When Ca2Ir4InGe3 in P-4m2, no. 115 (-3.6% [001] uniaxial strain, lateral dimensions fixed) is calculated with HSE06, the energy relative to the unstrained cell is 15.39 meV/atom and the uniaxial stress, positive in tension is -7.992 GPa.
We ran PBEsol+D3(BJ) on hexagonal indium nitride ([1-100]–[11-20] shear strain: +3.38%) and found that its energy relative to the unstrained cell is 2.805 meV/atom and its shear stress is 1.779 GPa.